First-principles data

According to MACE-MPA-0 (machine-learned potential), monoclinic Zn<sub>2</sub>Cd<sub>2</sub>SeTe<sub>3</sub> (space group C2) has a unit cell volume of 501.5 Å³, a number of formula units Z of 2 and a volume per atom of 31.35 Å³.
According to r2SCAN+U, Ni2NbO5 (space group Pbca) has a unit cell volume of 675.8 Å³ and a number of formula units Z of 8.
At the DFT (PBE) level, rock-salt ZrC (space group Fm-3m) shows a unit cell volume of 104.7 Å³ and a number of formula units Z of 4.
According to HSEsol, orthorhombic tungsten trioxide (space group Aea2) has a unit cell volume (Z = 24) of 1319 Å³.
At the r2SCAN meta-GGA level, triclinic TiW<sub>3</sub>Si<sub>2</sub> (space group P1) shows a unit cell volume (Z = 2) of 174.6 Å³ and a volume per atom of 14.55 Å³.
According to r2SCAN meta-GGA, cubic LiNbIr<sub>6</sub> (space group Fm-3m) has a unit cell volume (Z = 4) of 457.6 Å³.
According to r2SCAN+rVV10, ScPSe3S (space group P-1) has a unit cell volume (12 atoms) of 296.8 Å³.
According to WC, cubic Ba<sub>2</sub>IrZnS<sub>6</sub> (space group Fm-3m) has a unit cell volume (Z = 4) of 864.4 Å³.
At the r2SCAN+rVV10 level, cubic Zn<sub>4</sub>N (space group Pm-3m) shows a unit cell volume (Z = 1) of 68.54 Å³.
According to PET-OMat-S (machine-learned potential), orthorhombic Fe<sub>2</sub>NiB (space group Pnma) has a unit cell volume of 154.4 Å³ and a number of atoms in the cell of 16.
According to revPBE+D3, Zn2Te3O8 (space group C2/c) has a unit cell volume (Z = 4) of 766.0 Å³ and a volume per atom of 14.73 Å³.
At the DFT (PBEsol) level, tetragonal Cr<sub>2</sub>Pt<sub>4</sub>NiPd (space group I4/mmm) shows a unit cell volume (Z = 2) of 220.7 Å³.